Mg5Zr4 in I4/mmm, no. 139, (100) face, 9.8 Å film by HSE06 -> work function 3.3 eV
VNb2Mn3 in I4/mmm, no. 139, on the lattice of TaNb2Mn3 by r²SCAN -> calculated band gap 0.0 eV
MgCu6Ge2 in P4/mmm, no. 123 by r²SCAN -> states at the Fermi level per eV per atom of its element (Cu 3d) 0.10, states at the Fermi level per eV per atom of its element (Ge 4s) 0.063, states at the Fermi level per eV per atom of its element (Ge 4p) 0.43
FeB2O4 in C2/c by PBEsol (remark: not the ground state) -> volume 8 Å³ per atom
Ce2Cu2Cd in Immm by PBEsol -> formation energy -0.1 eV per atom
TiSi contact to Cd2SeTe (110) by r²SCAN -> interface energy 0.30 J/m²
ScPb2TaO6 in I4/m, no. 87, at 6 GPa by HSE06 -> calculated smallest direct gap 3.447 eV
Ni6InSi in P4/mmm, no. 123 by r²SCAN -> bulk modulus 199 GPa
CoGaGe in F-43m, no. 216 by vdW-DF3-opt2 -> density of states within about 0.2 eV of the Fermi level 0.672 states/eV per atom, mean Fermi velocity 5.806 10⁵ m/s
4H-Ba0.5Sr0.5MnO3, at 600 K by r2SCAN+U -> frequency below which heat is carried in 100 nm grains (50%) 103 cm-1, frequency below which heat is carried in 100 nm grains (90%) 418 cm-1
GaF2 in C2/c by r²SCAN -> mean Bader basin volume (Ga) 13.7 Å³, mean Bader basin volume (F) 13.2 Å³
CsBaTiF6 in Imma, no. 74 by r2SCAN+U -> formation energy -3.7 eV per atom